Ge2Sn (I-4m2) by WC -> electronic DOS in a window of about ±0.2 eV centered on the Fermi energy 0.069 states/eV per atom